Computed values

We ran SevenNet-0 (machine-learned potential) on monoclinic SiSn (C2, no. 5) and found that its unit cell volume is 544.5 Å³ and its number of formula units Z is 10.

When Ni3PdSiGe3 (Pm) is calculated with DFT-PBEsol, the volume of the conventional unit cell is 215.9 Å³, the number of atoms in the cell is 16 and the volume per atom is 13.49 Å³.

We ran r²SCAN+rVV10 on Mg2SnCl6 (P-31m) and found that its unit-cell volume (Z = 1) is 218.2 Å³.

We ran MACE-MPA-0 (machine-learned potential) on TiCd2 (P6/mmm) and found that its volume of the conventional unit cell (Z = 1) is 58.71 Å³ and its volume per atom is 19.57 Å³.

When rhombohedral Sb (R-3m) is calculated with DFT-PBEsol, the conventional cell volume (hexagonal axes, 6 atoms) is 178.9 Å³ and the volume per atom is 29.82 Å³.

We ran DFT-PBEsol on alpha-NbO$_2$ and found that its cell volume V (96 atoms) is 1114 Å³ and its volume per atom is 11.60 Å³.

When monoclinic BaCdOSe (Pm, no. 6) is calculated with DFT-PBE, the volume of the unit cell (16 atoms) is 399.0 Å³ and the volume per atom is 24.94 Å³.

We ran DFT-r2SCAN on PbMg2ZrO6 (R-3) and found that its volume of the unit cell (hexagonal axes) is 713.4 Å³, its number of formula units Z is 6 and its volume per atom is 11.89 Å³.

We ran DFT-r2SCAN on tetragonal BaAlGaTe$_4$ (P$\bar{4}$2m, no. 111) and found that its volume of the conventional unit cell is 503.0 Å³, its number of formula units Z is 2 and its volume per atom is 35.93 Å³.

When orthorhombic Cs$_3$Al$_2$H$_5$ (Amm2, no. 38) is calculated with DFT-HSE06, the unit cell volume is 544.2 Å³ and the number of formula units Z is 2.

We ran DFT-r2SCAN on orthorhombic AgAlO$_2$ and found that its unit cell volume is 203.7 Å³ and its number of atoms in the cell is 16.

When Er5Si3 (P63/mcm) is calculated with DFT-r2SCAN, the conventional cell volume (16 atoms) is 376.5 Å³ and the volume per atom is 23.53 Å³.

When cubic Cs$_6$O$_3$Te$_2$ (Pm$\bar{3}$m, no. 221) is calculated with r²SCAN+rVV10, the unit cell volume (22 atoms) is 780.3 Å³.

We ran DFT-r2SCAN on orthorhombic NiPt$_5$Cu$_6$ (Immm, no. 71) and found that its unit cell volume (Z = 2) is 315.6 Å³ and its volume per atom is 13.15 Å³.

When tetragonal HfPtCuSi$_2$ (I$\bar{4}$m2, no. 119) is calculated with TM, the unit cell volume (Z = 2) is 146.8 Å³.

When skutterudite CeRu4Sb12 is calculated with B3LYP, the unit-cell volume is 842.2 Å³ and the number of atoms in the cell is 34.